Computed values

Compound & Space group & Functional & Remark & Result \\
\hline
CdSn$_5$O$_6$ & Pm & r²SCAN+D3(BJ) & - & formation energy per atom -1.35 eV atom⁻¹ \\
Hf$_4$ZnN$_2$(130) surface & Cmcm & r2SCAN & on (130), with the saddle 0.72 eV below the gas & energy barrier for dissociating gaseous H$_2$O on the surface (r²SCAN) 0.00 eV \\